At the RPBE level, the (010) surface of TiMoB2 (space group Amm2) shows a RPBE E_ad(CO) of -2.69 eV.